Computed values

[r2SCAN+rVV10] ScSbSe2 (Pmc21), no spin: formation energy = -1.2 eV atom⁻¹
[PBEsol+U] rhombohedral NbAu3SeTe3 (R3m, rhombohedral): calculated band gap = 0.8 eV
[DFT-r2SCAN] Ba2AuScO4 (P4/mmm) (remark: without LO-TO splitting): maximum zone-center phonon frequency (no LO-TO splitting) = 679 cm⁻¹
[r2SCAN+rVV10 with HSE06 band edges] ZrSnF6 (P2/c), F vacancy, site 4g at 0.11 0.2 0.03 (remark: further charges may be stable): zero-phonon line (ZPL) for hole capture at q = 0 = 3.49 eV, relaxation energy E_rel (hole capture, initial charge 0) = 1.39 eV, mean phonon energy ħω for hole capture at q = 0 = 55 meV, Huang–Rhys factor S (lower bound, hole capture, q = 0) = 25.2, ΔEb (classical, nonradiative hole capture, q = 0) = 0.79 eV, Eem (radiative h⁺ capture, initial charge 0) = 2.10 eV
[DFT-r2SCAN] In2Al3P5 (R3m), +1.5% biaxial strain in the (10-10) plane: unit cell dimension c = 49.73 Å, crystal density = 3.370 g/cm3, average nearest-neighbor distance = 2.427 Å, minimum first-shell distance around P = 2.375 Å, largest P–ligand distance in the first coordination shell = 2.586 Å, ε⊥ (normal to the (10-10) plane) = -1.001 %
[DFT-r2SCAN] cubic Zr3HfN4 (Pm-3m, cubic): shortest Hf–N bond length = 2.29 Å, shortest Zr–N bond length = 2.29 Å
[HSE06 + SOC] YScO3 (Imma), holes: Seebeck coefficient S at T = 300 K and doping concentration 1e+18 cm⁻³ = 527 μV/K, Seebeck coefficient S at T = 300 K and doping concentration 1e+19 cm⁻³ = 331 μV/K, Seebeck coefficient S at T = 300 K and doping concentration 1e+20 cm⁻³ = 152 μV/K, Seebeck coefficient S at T = 300 K and doping concentration 1e+21 cm⁻³ = 48 μV/K
[DFT-r2SCAN] orthorhombic Ti2Tl2O5 (Pbam, orthorhombic): cell volume per atom = 15 Å³ per atom
[DFT-r2SCAN] orthorhombic TiLu2O5 (Pnma, orthorhombic), 600 K: phonon frequency below which 50% of the heat is carried = 55 cm⁻¹, phonon frequency below which 90% of the heat is carried = 226 cm⁻¹
[DFT-r2SCAN] tetragonal FeWV (P4/nmm, tetragonal): orbital-resolved DOS at EF for V 3d (eV⁻¹ per V atom) = 0.41, orbital-resolved DOS at EF for W 5d (eV⁻¹ per W atom) = 0.27, orbital-resolved DOS at EF for Fe 3d (eV⁻¹ per Fe atom) = 0.29
[DFT-r2SCAN] orthorhombic Zn2SiO4 (Pbca, orthorhombic) (remark: without LO-TO splitting): maximum zone-center phonon frequency (no LO-TO splitting) = 980 cm⁻¹
[r2SCAN with HSE06 band edges] enargite Cu3AsS4, arsenic self-interstitial (remark: further charges may be stable): (−1/+1) defect level above the top of the valence band = 0.33 eV, (−1/+1) defect level below the bottom of the conduction band = 0.61 eV
[DFT-r2SCAN] tetragonal Zn2OSe (102) surface (I-42d, tetragonal), terminated by Zn over Zn2O2Se2: surface relaxation Δz of the outer Zn atoms (relative to the slab center, outward positive) = -0.43 Å
[r2SCAN + SOC] Sc6FeIn2 (P-62m): magnetic polarization J (spin only) = 0.06 T
[DFT-r2SCAN] Ta4Nb3Mo4 (C2/m): calculated band gap = 0.0 eV
[DFT-HSE06] ZrCu5Sb (P4/mmm): cell volume per atom = 17 Å³ per atom
[DFT-PBEsol] monoclinic Ca4P2IBr (P2/m, monoclinic): formation energy = -1.6 eV atom⁻¹
[DFT-r2SCAN] Co13Ga3 (Amm2), (100) surface, ending in Co3Ga over 4 Co and, on the other side, ending in Co3Ga over Co3Ga and 4 Co: surface energy averaged over both terminations = 1.92 J/m2, half the trace of the mean surface stress tensor (tensile positive) = 2.5 N/m
[DFT-r2SCAN] Na4Ag2SbP (Amm2): distance to the convex hull = 11 meV atom⁻¹, cohesive energy = 2.43 eV atom⁻¹, crystal density = 4.00 g/cm3, E_form (SOC) = -0.431 eV atom⁻¹
[r2SCAN+rVV10] Cu2RuCl6 (R-3): maximum ρλ over the transport axes = 178 ×10⁻¹⁶ Ω m², transport spin polarization Pt = -100 %
[DFT-r2SCAN] monoclinic GaZn3Mg (P21/m, monoclinic): nearest-neighbour spacing d(Zn–Zn) = 2.50 Å, shortest Zn–Ga bond length = 2.56 Å, shortest Mg–Zn bond length = 2.80 Å
[r2SCAN+rVV10] triclinic C6H10CuN8O6 (P-1, triclinic): B0 = 28 GPa
[r2SCAN+rVV10] monoclinic SnCsSbS3 (P21/m, monoclinic): 5p orbital population per Cs atom (occupied states) = 6.0, band center ε_5p − E_VBM of occupied Cs states = -8.21 eV, 5s orbital population per Sn atom (occupied states) = 1.8, band center ε_5s − E_VBM of occupied Sn states = -4.92 eV, 5p orbital population per Sn atom (occupied states) = 1.7, 5s orbital population per Sb atom (occupied states) = 1.8
[HSE06 + SOC] cubic Ba2TlSbO6 (Fm-3m, cubic), positive charge carriers (holes): peak τ-scaled power factor σS²/τ at 600 K = 86 ×10¹⁰ W/(m K² s), peak τ-scaled power factor σS²/τ at 900 K = 100 ×10¹⁰ W/(m K² s)
[HSE06+BSE] tetragonal SnRaLiNaSe4 (I-4, tetragonal), under biaxial strain of -2.4% in the (001) plane: 589 nm reflectivity = 19.52 %, real part of the complex refractive index at 589 nm = 2.583
[r2SCAN+rVV10] Tb6IrBr10 (P-1), (001) surface, ending in Br over Br and Br: work function Φ = 3.8 eV
[r2SCAN with HSE06 band edges] rhombohedral Zr7Ba2O16 (R-3, rhombohedral), vacancy on the zirconium sublattice, 18f site at (0.0, 0.37, 0.88), most favorable growth conditions for the defect: energy of formation for net charge +4 with the electron chemical potential at the VBM = 2.27 eV, energy of formation for net charge +3 with the electron chemical potential at the VBM = 2.27 eV, energy of formation for net charge +2 with the electron chemical potential at the VBM = 3.39 eV, energy of formation for net charge +1 with the electron chemical potential at the VBM = 4.62 eV, energy of formation for net charge 0 with the electron chemical potential at the VBM = 5.85 eV, energy of formation for net charge -1 with the electron chemical potential at the VBM = 7.74 eV
[r2SCAN+rVV10] monoclinic LiNaKI3 (P21/m, monoclinic): mean K Bader volume = 22.9 Å3, mean Na Bader volume = 10.3 Å3, mean Li Bader volume = 4.0 Å3, mean I Bader volume = 57.3 Å3
[r2SCAN+rVV10] monoclinic Sr3TeO6 (P21/c, monoclinic): dimensionless Fröhlich parameter α (electrons) = 2.40, electron Fröhlich polaron binding energy E_pol = 135.3 meV, phonon-renormalised electron mass (Fröhlich polaron) = 0.770 m0, static dielectric constant ε0 in the Fröhlich polaron model = 12.2, ⟨ħω_LO⟩ = 54 meV
[DFT-r2SCAN] La3Ir4Zn7 (C2/m): optical dielectric constant (real part, 633 nm) = -1.7, imaginary part of the dielectric function at 633 nm = 24
[DFT-HSE06] monoclinic IrPdSr2O6 (C2/m, monoclinic): ion-clamped dielectric constant = 6.71, refraction index = 2.59, birefringence = 0.435, below-gap reflectance = 0.196, electronic part of the polarisability (αel) = 21.2 Å³ per formula unit
[r2SCAN+rVV10] orthorhombic ThGdTe4 (Imm2, orthorhombic): orbital-resolved DOS at EF for Gd 5d (eV⁻¹ per Gd atom) = 0.23, orbital-resolved DOS at EF for Gd 4f (eV⁻¹ per Gd atom) = 0.021, orbital-resolved DOS at EF for Th 6d (eV⁻¹ per Th atom) = 0.25, orbital-resolved DOS at EF for Th 5f (eV⁻¹ per Th atom) = 0.092, orbital-resolved DOS at EF for Te 5s (eV⁻¹ per Te atom) = 0.006, orbital-resolved DOS at EF for Te 5p (eV⁻¹ per Te atom) = 0.10